Simulation summary

| Formula | Symmetry | Functional | Remark | Result |
|---|---|---|---|---|
| MgIrPdZn | F-43m, #216 | r2SCAN meta-GGA | metallic, and in good metals electrons carry most of the heat | bulk modulus divided by modulus of rigidity 2.29; longitudinal sound velocity vL 4.77 km/s; sound velocity vT (shear mode) 2.50 km/s; Debye velocity 2.80 km/s; Debye temperature TD 343 K; amorphous limit of the lattice thermal conductivity 0.92 W m⁻¹ K⁻¹ |
| LiRaYO3 | Cmcm | r2SCAN shifted to the HSE06 gap | - | n (E ∥ a, λ = 589 nm) 1.97; refractive index along the b axis at 589 nm 1.93; index of refraction for c-polarized light (589 nm) 1.92 |
| HfIrSi | Pnma, #62 | r2SCAN meta-GGA | - | formation energy from the elements -1.17 eV/atom |
| TaC/BeTe(001) stack | - | r2SCAN meta-GGA | - | interfacial energy γ 1.40 J m⁻² |